Calculated properties

According to SCAN, ordered InSb$_{0.5}$P$_{0.5}$ in P-4m2 has an enthalpy of mixing ΔH$_{mix}$ from the F-43m end members InP and InSb of 57.58 meV atom⁻¹.